First-principles data

When Sr5B4TeO14 (P4/mnc) is calculated with HSE06, the volume of the conventional unit cell is 609.1 Å³ and the number of atoms in the cell is 48. When vanadium manganese boride (VMnB3) (Cmcm, #63) is calculated with r²SCAN, the unit-cell volume is 160.6 Å³ and the number of atoms in the cell is 20.